Computed values

When Mg7Zn (Fm-3m) is calculated with PBEsol, the minimum optical phonon frequency ω_min at the Γ point (imaginary modes negative) is 77.02 cm-1, the e-ph coupling constant is 0.373 and the average distance an electron travels between collisions at 300 K is 15.39 nm.